DFT results

LDA gives HgSnS (11-20) in P3m1 (5.9 Å film) a surface electron affinity χ of 3.79 eV.